Compound; Symmetry; Case; Theory; Remark; Result
MnInCr₄S₈; F4̄3m, no. 216; -; r²SCAN; -; V/N 19.0 Å³/atom
BaLaAuSeS₂; Cmcm, no. 63; -; r2SCAN+rVV10; -; "NN Au–S separation 2.49 Å; NN Au–Se separation 2.69 Å; NN La–S separation 2.93 Å; NN Ba–Se separation 3.20 Å"
LiCm(CN₂)₂; P2₁/m, no. 11; -; r²SCAN; -; "m_e* along b 3.4 m_0; electron effective mass m_e* at 7° to [101] 15 m_0; conduction-band effective mass at 26° from the a axis 28 m_0"
Fe₂RuB₃; R32, no. 155; -; HSE; -; theoretical E_gap 0.00 eV
SrMgNiH₄; P2₁3, no. 198; -; r²SCAN; -; "electron Fröhlich parameter α_e 2.67; conduction-band polaron binding energy 95 meV; electron-polaron mass m_pol 3.0 m_0; hole Fröhlich coupling constant 3.32; h⁺ polaron binding energy 119 meV; polaronic hole mass 5.0 m_0"
hexagonal lanthanum(III) oxide; -; silicon–vacancy defect pair (Si_La–V_La); PBE0; "the host may rearrange around Si_La–v_La(+1); the host may rearrange around Si_La–v_La(0); Si_La–v_La can rearrange into a lower defect"; metastable (0/+1) donor level above the valence band 1.75 eV
La₆N₃SeS₂(112̄) surface; C2/m, no. 12; terminated by 3 La over N₃SeS₂; r²SCAN; -; vacuum work function 1.91 eV
InGa₅As₆; P3m1, no. 156; same cell size and shape as InGa₅P₆; r²SCAN; -; lowest optical-branch frequency at the BZ center (negative for an imaginary mode) 28.65 cm^-1
BaPdS₂; Cmcm, no. 63; -; HSE; -; theoretical E_gap 1.22 eV
V3Zn2N; P4132; -; r²SCAN; -; "shear modulus 136 GPa; E-modulus 335 GPa; Poisson ratio 0.23; density ρ 7.13 g/cc; bulk modulus B 210 GPa; Ranganathan–Ostoja-Starzewski anisotropy index 0.02"
Cs₂BaP₂O₆; R3̄m, no. 166; -; r²SCAN; -; V/N 19.2 Å³/atom
Na₂Mn₂Cl₃F₃; R32, no. 155; -; r2SCAN+U; -; electron effective mass 0.48 m_0